DFT results

formula, space group, functional, remark, result
trigonal BiMgAtO₆, "P312, trigonal", DFT (r2SCAN), -, unsigned quadrupole coupling constant (QCC) of Mg 3.01 MHz; highest Mg NQR frequency 0.902 MHz; EFG Vzz (At) 4.07 ×10²¹ V/m²; (Vxx − Vyy)/Vzz at the At site 0.00; EFG Vzz (O) 14.6 ×10²¹ V/m²; (Vxx − Vyy)/Vzz at the O site 0.40
La3Ag9Ga2, Immm, DFT (r2SCAN), -, NN Ag–Ga separation 2.66 Å; nearest-neighbour spacing d(Ag–Ag) 2.74 Å; NN La–Ag separation 3.20 Å; NN La–Ga separation 3.25 Å
In₀.₅₆Sn₀.₂₅Zn₀.₁₄Ga₀.₀₅O₁.₅₅₅ glass, -, r2SCAN with HSE06's shift, a learned potential made the glass, index of refraction (n) for 633 nm light 2.103
monoclinic Zr-Ag-Ga compound Zr₃AgGa₃, "C2/m, monoclinic", DFT (r2SCAN), -, B0 123 GPa